Computed values

| formula | space group | theory | result |
|---|---|---|---|
| stannite-type CuInS<sub>4</sub>Zn<sub>2</sub> | - | r2SCAN meta-GGA | electron occupation of the 3d subshell per copper atom 9.8; copper 3d band centre (filled states only, valence band top at zero) -1.30 eV; electron occupation of the 3d subshell per zinc atom 10; zinc 3d band centre (filled states only, valence band top at zero) -7.02 eV; electron occupation of the 5s subshell per indium atom 1.0; indium 5s band centre (filled states only, valence band top at zero) -7.33 eV |
| Pd<sub>2</sub>SiSn | P2<sub>1</sub>/m | r2SCAN meta-GGA | electron occupation of the 3p subshell per silicon atom 2.6; silicon 3p band centre (filled states only, Fermi level at zero) -4.05 eV |